We ran OFR2 on ZrC (space group P6/mmm) and found that its calculated band gap is 0.0 eV.

When La5Cu2As (space group P21/c) (no spin) is calculated with r2SCAN, the calculated band gap is 0.0 eV.

We ran HSE06 on LiN (space group Immm) and found that its calculated band gap is 0.0 eV.

When Lu2TiO5 (space group Pnma) is calculated with r2SCAN, the calculated band gap is 3.4 eV.

When In2Si4O11 (space group P-1) is calculated with r²SCAN+D3(BJ), the calculated band gap is 2.7 eV.

We ran HSE06 on Ag2O3 (space group Fdd2) (-3% biaxial strain in the (100) plane, other dimensions held) and found that its calculated band gap is 2.0 eV.

When CaAl2O4 (space group P21/c) is calculated with HSE06, the calculated band gap is 6.3 eV.

We ran HSE06 on AgRhSnS4 (space group Imma) and found that its calculated band gap is 1.6 eV.

We ran LDA on Mg2CdSnS4 (space group R3m) (on the lattice of Mg2CdZnS4) and found that its calculated band gap is 0.2 eV.

When SrZn3 (space group Pmmn) is calculated with HISS, the calculated band gap is 0.0 eV.

When Nb2TiMo (space group Fm-3m) (on the lattice of Nb2WMo) is calculated with HSE06, the calculated band gap is 0.0 eV.

We ran HSE06 on CaMg2MnSe4 (space group I4/mmm) and found that its calculated band gap is 2.2 eV.